CsI2Cl (Pnma)
functional: r2SCAN+rVV10
total spin moment per formula unit: 0.00 μB

B₂FeSc (Pnma)
functional: r2SCAN meta-GGA
net magnetic moment per f.u.: 1.06 μ_B